Calculated properties

CuAu (101)/Zr-ended SrZrO3 (010) (orthorhombic perovskite type) stack by r2SCAN+rVV10 -> interface spacing 2.18 Å
Ir (111)/LaPO4 (001) (monazite type) stack by r2SCAN+rVV10 -> interface spacing 2.02 Å
Pd(001) on SiO2(101) (α-cristobalite structure) by r2SCAN+rVV10 -> interface spacing 2.27 Å
Ca(111) on LaScO3(100) (orthorhombic perovskite structure) by r2SCAN+rVV10 -> interface spacing 1.66 Å
Cu (001)/Hf-ended SrHfO3 (101) (orthorhombic perovskite type) stack by r2SCAN+rVV10 -> interface spacing 2.13 Å
V (110)/TiO2-ended SrTiO3 (001) (cubic perovskite type) stack by r2SCAN+rVV10 -> interface spacing 1.25 Å
RuAl (110)/MgO (001) (rock salt type) stack by r2SCAN+rVV10 -> interface spacing 2.59 Å
Ni (001)/ThO2 (111) (fluorite type) stack by r2SCAN+rVV10 -> interface spacing 1.76 Å
Al3Sc (111)/Ta2B (101) (CuAl2 type) stack by r2SCAN+rVV10 -> interface spacing 1.92 Å
Ag (001)/HfO2 (210) (polar orthorhombic hafnia structure) stack by r2SCAN+rVV10 -> interface spacing 1.95 Å